At the PBEsol+DMFT level, Ti2CN in Pnnm shows a largest long-lived d-shell local moment in the paramagnetic state of 0.080 μ_B, a maximum equal-time d-shell moment of 1.492 μ_B and a quasiparticle mass renormalization of 1.094.
According to PBEsol+DMFT, Ti2TaNbO8 in Cm has a largest long-lived d-shell local moment in the paramagnetic state of 0.550 μ_B and a maximum equal-time d-shell moment of 1.387 μ_B.
At the PBEsol+DMFT level, SrRhNiBiSb in P4/nmm, No. 129 shows a largest long-lived d-shell local moment in the paramagnetic state of 0.122 μ_B, a maximum equal-time d-shell moment of 1.131 μ_B and a quasiparticle mass renormalization of 1.173.
At the PBEsol+DMFT level, CoW in Pm-3m, No. 221 (with the lattice vectors of CoFe) shows a largest long-lived d-shell local moment in the paramagnetic state of 0.328 μ_B, a maximum equal-time d-shell moment of 1.442 μ_B and a quasiparticle mass renormalization of 1.337.